DFT results

YScTi2V2Ir4 (C222, no. 21) by HSE06 -> conventional cell volume (Z = 2) 359.4 Å³